Simulation summary

Compound  Space group  Case  Method  Net moment [μB/atom]
V3As2  P4/m, No. 83  (110) in-plane biaxial strain of -4.5%, no out-of-plane cell relaxation  DFT (PBEsol)  0.1
BaCuO2  Cmcm, No. 63  -  r2SCAN meta-GGA  0.0
Ti3Rh2Pd  P4/mmm, No. 123  -  r2SCAN meta-GGA  0.3
AgPd2F5  C2/m  -  r2SCAN meta-GGA  0.0
BaCuTe2  P21/c, No. 14  -  r2SCAN meta-GGA  0.0
MnCo2  Cmmm, No. 65  -  r2SCAN meta-GGA  2.3
Sr15Cu8CoO24  C2, No. 5  -  r²SCAN+U  0.0
Rb2FeSe2O6  R-3m, No. 166  -  DFT (PBEsol)  0.4